We ran DFT (PBEsol) on ScAl2B6 (P6/mmm) and found that its electronic density of states near the Fermi level (within about 0.2 eV) is 0.180 states/eV per atom.

We ran rev-vdW-DF2 on Ta2Te3 (C2/m) (uniaxial strain ∥ [010]: -1%) and found that its electronic density of states near the Fermi level (within about 0.2 eV) is 0.485 states/eV per atom, its strain energy Es is 0.618 meV/atom and its longitudinal stress in uniaxial tension (+) or compression (−) is -0.792 GPa.

We ran r2SCAN meta-GGA on Zr4Pd5In (P4/mmm) and found that its electronic density of states near the Fermi level (within about 0.2 eV) is 0.912 states/eV per atom.

We ran optB86b-vdW on VSiW (I4mm) and found that its electronic density of states near the Fermi level (within about 0.2 eV) is 0.847 states/eV per atom and its mean carrier speed at the Fermi energy is 3.540 10⁵ m/s.

We ran r2SCAN+rVV10 on MgIr2Ga (P4/mmm) (-0.75% biaxial strain parallel to (100)) and found that its electronic density of states near the Fermi level (within about 0.2 eV) is 0.244 states/eV per atom, its mean carrier speed at the Fermi energy is 9.730 10⁵ m/s, its strain energy Es is 2.076 meV/atom and its average in-plane stress (tensile positive) is -3.183 GPa.

We ran SCAN on La2Sc3P4As (Imm2) (+1.6% biaxial strain parallel to (010)) and found that its electronic density of states near the Fermi level (within about 0.2 eV) is 0.076 states/eV per atom.

When MgY2Ni4Si3 (P-4m2) is calculated with revTPSS, the electronic density of states near the Fermi level (within about 0.2 eV) is 0.658 states/eV per atom.

When Mg2Cd (C2/c) (at the lattice parameters of Mg2Rh) is calculated with DFT (PBEsol), the electronic density of states near the Fermi level (within about 0.2 eV) is 0.265 states/eV per atom, the free-carrier plasma energy averaged over all directions is 7.011 eV and the orientationally averaged ρλ figure of merit is 11.28 10⁻¹⁶ Ω m².

We ran r2SCAN+D3(BJ) on Re3S3Se2Te (P3m1) and found that its electronic density of states near the Fermi level (within about 0.2 eV) is 0.630 states/eV per atom, its DOS spin polarization near EF is 43.82 % and its largest on-site spin moment is 0.857 μ_B.

When CuIn2S4 (I-4) is calculated with r2SCAN meta-GGA, the electronic density of states near the Fermi level (within about 0.2 eV) is 0.769 states/eV per atom.

We ran HSEsol on dimanganese boride (I4/mcm) (+2% biaxial strain parallel to (100)) and found that its electronic density of states near the Fermi level (within about 0.2 eV) is 0.486 states/eV per atom, its strain energy Es is 13.49 meV/atom and its average in-plane stress (tensile positive) is 12.81 GPa.

When VTaC (P2_1/m) (at the lattice parameters of TiTaC) is calculated with DFT (PBEsol), the electronic density of states near the Fermi level (within about 0.2 eV) is 0.496 states/eV per atom, the free-carrier plasma energy averaged over all directions is 2.421 eV and the orientationally averaged ρλ figure of merit is 25.89 10⁻¹⁶ Ω m².